H3LiO4Si (space group P1) by r²SCAN+rVV10 -> conventional cell volume 81.90 Å³, number of formula units Z 1
Al2Mg5 (space group C2/m) by PET-MAD-S 1.6 (machine-learned potential) -> cell volume V (28 atoms) 590.7 Å³
Ba5In9 (space group Cmcm) by DFT (r2SCAN) -> cell volume V 1895 Å³, number of atoms in the cell 56, volume per atom 33.84 Å³
Ge3Y2Zn6 (space group P-62m) by PET-MAD-S 1.6 (machine-learned potential) -> unit cell volume (11 atoms) 195.6 Å³
AlLa3O (space group Pm-3m) by DFT (PBEsol) -> conventional cell volume (5 atoms) 122.7 Å³
N5V2W3 (space group P-6m2) by DFT (PBEsol) -> conventional cell volume 94.24 Å³, number of atoms in the cell 10, volume per atom 9.424 Å³
Ag9Mg2Sr (space group R-3m) by DFT (r2SCAN) -> unit cell volume (hexagonal axes) 733.3 Å³, number of formula units Z 3
LuNiSi (space group Pnma) by DFT (r2SCAN) -> conventional cell volume (12 atoms) 190.8 Å³
MoO4W (space group Pmc2_1) by r²SCAN+U -> unit cell volume 155.4 Å³, number of formula units Z 2
Hf2Zr3TiIn2 (space group Fmmm) by DFT (PBEsol) -> unit cell volume 657.5 Å³, number of atoms in the cell 32
Ba6O8Ti (space group Fm-3m) by DFT (PBEsol) -> unit cell volume 1175 Å³, number of atoms in the cell 60
AgCsO2 (space group C2/c) by DFT (PBEsol) -> conventional cell volume (Z = 4) 383.4 Å³
IrNbSi (space group F-43m) by DFT (PBEsol) -> volume of the conventional unit cell (Z = 4) 204.6 Å³, volume per atom 17.05 Å³
IrLuSi3 (space group I4mm) by DFT (r2SCAN) -> cell volume 166.0 Å³, number of atoms in the cell 10
InSrTl2 (space group P4/mmm) by DFT (r2SCAN) -> conventional cell volume (4 atoms) 118.4 Å³, volume per atom 29.60 Å³
LiCaMgInTe4 (space group I-4) by r²SCAN+rVV10 -> unit-cell volume 572.5 Å³, number of atoms in the cell 16